First-principles data

Q: What does MACE-MPA-0 (machine-learned potential) give for In2Pd3LiMg2 (space group P-4m2)?
A: The unit cell volume (8 atoms) is 137.4 Å³.

Q: What does GGA-PBE give for diamond-cubic Ge (space group Fd-3m)?
A: The unit cell volume (8 atoms) is 191.5 Å³ and the volume per atom is 23.94 Å³.

Q: What does r²SCAN+U give for Mn2NiRaO6 (space group Cm)?
A: The unit cell volume (Z = 2) is 277.0 Å³ and the volume per atom is 13.85 Å³.

Q: What does r²SCAN give for ScCuCs2Br6 (space group Fm-3m)?
A: The unit cell volume is 1240 Å³ and the number of atoms in the cell is 40.